crystal  space group  theory  spin magnetic moment of Cr [μB]
A15 Cr3Ga  Pm-3n  AM05  0.00